Calculated properties

* YNi2Zn3 (P6/mmm, hexagonal), wavelength: 633, thickness: 10: PBEsol, for the best-conducting or the mean polarisation lowest plasmon excitation energy (polarization-averaged or polarized along the best-conducting direction) 13.08 eV
* Li2MgPt (F-43m, cubic): r²SCAN, for the best-conducting or the mean polarisation lowest plasmon excitation energy (polarization-averaged or polarized along the best-conducting direction) 7.09 eV
* CsCl-type YZn: r²SCAN, for the best-conducting or the mean polarisation lowest plasmon excitation energy (polarization-averaged or polarized along the best-conducting direction) 12.73 eV
* LiIn3Bi (R3m, rhombohedral): r²SCAN+rVV10, for the best-conducting or the mean polarisation (remark: above a zero of ε1 at 0.76 eV that is too damped to count) lowest plasmon excitation energy (polarization-averaged or polarized along the best-conducting direction) 11.45 eV
* L12 TiPd3: r²SCAN, for the best-conducting or the mean polarisation (remark: above a zero of ε1 at 0.38 eV that is too damped to count) lowest plasmon excitation energy (polarization-averaged or polarized along the best-conducting direction) 9.15 eV
* Pt3ZnAl5 (I-4m2, tetragonal): r²SCAN+rVV10, for the best-conducting or the mean polarisation lowest plasmon excitation energy (polarization-averaged or polarized along the best-conducting direction) 17.20 eV
* BaTi2Nb2O6 (P4/mmm, tetragonal): r²SCAN+rVV10, for the best-conducting or the mean polarisation lowest plasmon excitation energy (polarization-averaged or polarized along the best-conducting direction) 0.99 eV
* Th6SiP7 (R3, rhombohedral): r²SCAN, for the best-conducting or the mean polarisation (remark: above a zero of ε1 at 0.42 eV that is too damped to count) lowest plasmon excitation energy (polarization-averaged or polarized along the best-conducting direction) 16.26 eV
* CaNiAs (P6_3/mmc, hexagonal): r²SCAN, for the best-conducting or the mean polarisation lowest plasmon excitation energy (polarization-averaged or polarized along the best-conducting direction) 2.96 eV
* LiMg4Au5Ge5 (I-4, tetragonal), wavelength: 633, thickness: 10: PBEsol, for the best-conducting or the mean polarisation lowest plasmon excitation energy (polarization-averaged or polarized along the best-conducting direction) 2.33 eV
* Na5Hg3 (P6_3/mcm, hexagonal): r²SCAN, for the best-conducting or the mean polarisation lowest plasmon excitation energy (polarization-averaged or polarized along the best-conducting direction) 7.13 eV
* Cu2ZnGa (Pnma, orthorhombic), wavelength: 633, thickness: 10: r²SCAN, for the best-conducting or the mean polarisation (remark: above a zero of ε1 at 1.83 eV that is too damped to count) lowest plasmon excitation energy (polarization-averaged or polarized along the best-conducting direction) 14.84 eV
* ZrCrB4 (Cmmm, orthorhombic), wavelength: 633, thickness: 10: r²SCAN, for the best-conducting or the mean polarisation lowest plasmon excitation energy (polarization-averaged or polarized along the best-conducting direction) 22.69 eV
* BaGa4B5 (P4/mmm): r²SCAN, for the best-conducting or the mean polarisation lowest plasmon excitation energy (polarization-averaged or polarized along the best-conducting direction) 15.19 eV
* PdSn (Pm-3m), wavelength: 633, thickness: 10: PBE, for the best-conducting or the mean polarisation lowest plasmon excitation energy (polarization-averaged or polarized along the best-conducting direction) 10.57 eV
* maslovite (BiPtTe): r²SCAN+rVV10, for the best-conducting or the mean polarisation (remark: above a zero of ε1 at 1.02 eV that is too damped to count) lowest plasmon excitation energy (polarization-averaged or polarized along the best-conducting direction) 17.90 eV
* LiMg2In2 (Cmcm, orthorhombic): r²SCAN, for the best-conducting or the mean polarisation lowest plasmon excitation energy (polarization-averaged or polarized along the best-conducting direction) 11.51 eV
* Li2MgIn (Fm-3m): r²SCAN, for the best-conducting or the mean polarisation lowest plasmon excitation energy (polarization-averaged or polarized along the best-conducting direction) 11.16 eV
* GaSi2N2 (P-3m1): r²SCAN+rVV10, for the best-conducting or the mean polarisation lowest plasmon excitation energy (polarization-averaged or polarized along the best-conducting direction) 3.17 eV
* 3R-tantalum carbosulfide (R-3m, rhombohedral): r²SCAN, for the best-conducting or the mean polarisation lowest plasmon excitation energy (polarization-averaged or polarized along the best-conducting direction) 22.80 eV
* CaBiI (P4/nmm): r²SCAN, for the best-conducting or the mean polarisation lowest plasmon excitation energy (polarization-averaged or polarized along the best-conducting direction) 2.45 eV
* KTaS2 (R-3m), wavelength: 633, thickness: 10: r²SCAN, for the best-conducting or the mean polarisation lowest plasmon excitation energy (polarization-averaged or polarized along the best-conducting direction) 12.81 eV
* NaSrPo3 (Cmcm, orthorhombic): r²SCAN+rVV10, for the best-conducting or the mean polarisation lowest plasmon excitation energy (polarization-averaged or polarized along the best-conducting direction) 2.58 eV
* CaMgCd2 (Fm-3m, cubic): r²SCAN, for the best-conducting or the mean polarisation lowest plasmon excitation energy (polarization-averaged or polarized along the best-conducting direction) 8.94 eV